First-principles data

With PET-OMat-S (machine-learned potential), we obtain for Cd3Zn2Te5 [Cm] a volume of the conventional unit cell of 669.2 Å³, a number of formula units Z of 2 and a volume per atom of 33.46 Å³.

With PBEsol, we obtain for LaCuSn [F-43m, #216] a volume of the unit cell of 293.4 Å³ and a number of formula units Z of 4.

With SevenNet-l3i5 (machine-learned potential), we obtain for In3Li5O4 [Pm, #6] (remark: doubtful: it relaxed to a cell whose proportions differ from the given one's by over 8%) a unit cell volume (12 atoms) of 183.0 Å³.

With r2SCAN+rVV10, we obtain for Mn(NH2)2 [C2/c, #15] a unit cell volume (Z = 4) of 249.5 Å³.

Calculations on powellite (calcium molybdate) with PET-OMAD-S+D3(BJ) (machine-learned potential) yield a unit cell volume (24 atoms) of 297.8 Å³.

With PBE, we obtain for ordered Hf0.5Ti0.5O2 [Pmmm, #47] a unit cell volume of 140.9 Å³, a number of atoms in the cell of 12 and a volume per atom of 11.74 Å³.

Calculations on PdPtNi6Si8 [Pm, #6] with GFN1-xTB (tight binding) (remark: doubtful: it relaxed to a cell whose proportions differ from the given one's by over 8%) yield a conventional cell volume (16 atoms) of 231.6 Å³.

With PBEsol, we obtain for Hf2NbSb [P4/mmm] a volume of the unit cell (Z = 1) of 80.27 Å³.

With PBEsol, we obtain for RbCaHfNbO6 [F-43m] a unit-cell volume (Z = 4) of 531.4 Å³.

With PBEsol, we obtain for La2YGa3N6 [C2, #5] a volume of the unit cell (Z = 2) of 347.2 Å³ and a volume per atom of 14.47 Å³.

Calculations on K3WP3 [Cmc2_1, #36] with r2SCAN+rVV10 yield a unit cell volume of 871.9 Å³ and a number of formula units Z of 4.

With PET-OMAD-S (machine-learned potential), we obtain for wurtzite gallium nitride a unit cell volume (4 atoms) of 45.52 Å³ and a volume per atom of 11.38 Å³.

Calculations on TiVPd2Si4 [P4/mmm, #123] with PBEsol yield a unit cell volume of 107.6 Å³ and a number of atoms in the cell of 8.

Calculations on Pd3As [I-4, #82] with PET-MAD-S 1.6 (machine-learned potential) yield a unit-cell volume of 489.8 Å³ and a number of formula units Z of 8.

With r²SCAN, we obtain for Hf2Zr2Nb3N7 [C2/m, #12] a volume of the unit cell (28 atoms) of 319.2 Å³ and a volume per atom of 11.40 Å³.

With PBE, we obtain for rhombohedral perovskite lanthanum manganite a volume of the conventional unit cell (hexagonal axes, 30 atoms) of 365.5 Å³ and a volume per atom of 12.18 Å³.

Calculations on CaAlSiH [P3m1] with r2SCANh yield a volume of the conventional unit cell of 69.72 Å³ and a number of formula units Z of 1.

With MACE-MPA-0 (machine-learned potential), we obtain for Mn3Co3AsP2 [P-62m, #189] a unit-cell volume of 107.6 Å³ and a number of atoms in the cell of 9.

Calculations on Cs2HfBr4ClI [I4mm, #107] with vdW-DF-cx yield a volume of the unit cell (18 atoms) of 649.7 Å³.

Calculations on Sr2NiSi [P2_1/m, #11] with r²SCAN yield a volume of the conventional unit cell (8 atoms) of 215.9 Å³.

With PET-OMat-S (machine-learned potential), we obtain for HfTaSi [P4/nmm, #129] a unit cell volume (Z = 2) of 107.6 Å³ and a volume per atom of 17.93 Å³.

With r²SCAN, we obtain for YRu3Si2 [P6/mmm, #191] a unit cell volume of 95.76 Å³ and a number of atoms in the cell of 6.

With HSE06, we obtain for Sr3Al2Ge3O12 [Ia-3d, #230] a unit cell volume (Z = 8) of 1912 Å³.

With optPBE-vdW, we obtain for Ba4LiZn [P4/mmm, #123] a unit-cell volume of 272.2 Å³, a number of formula units Z of 1 and a volume per atom of 45.37 Å³.